DFT results

CaRu₄Zn₂Ge₂ in No. 139
functional: r2SCAN meta-GGA
theoretical band-gap energy: 0.00 eV

Cs2CaSiTe4 in I-42m
functional: r²SCAN+rVV10
magnetic moment per atom: 0.00 μB/atom

zinc-blende AlP in F-43m, -4.5% biaxial strain in the (001) plane, other dimensions held
functional: PET-MAD-S 1.6 (machine-learned potential)
strain energy: 52.65 meV/atom
average in-plane normal stress (+ tensile, − compressive): -10.12 GPa

Pt₄S₄TeSe₃, atomically thin sheet
functional: DFT (PBEsol)
remark: doubtful: the cell and its end members may not have kept one structure
mixing energy relative to isostructural PtSSe and PtSTe sheets: -0.002 meV/atom